Task: estimate the r²SCAN+U result for FeGaTeO6 in P-31c.
Answer: number of electrons in occupied 5s states per Te atom 0.7, normalized first moment of the occupied Te 5s projected density of states about the VBM -9.55 eV, number of electrons in occupied 5p states per Te atom 1.2, normalized first moment of the occupied Te 5p projected density of states about the VBM -5.31 eV, number of electrons in occupied 2p states per O atom 5.0 and normalized first moment of the occupied O 2p projected density of states about the VBM -2.58 eV

Task: estimate the r²SCAN+rVV10 result for CsCdHSe2 in Cmme, No. 67.
Answer: number of electrons in occupied 5p states per Cs atom 6.0, normalized first moment of the occupied Cs 5p projected density of states about the VBM -8.24 eV, number of electrons in occupied 4d states per Cd atom 10, normalized first moment of the occupied Cd 4d projected density of states about the VBM -7.79 eV, number of electrons in occupied 1s states per H atom 0.7 and normalized first moment of the occupied H 1s projected density of states about the VBM -4.44 eV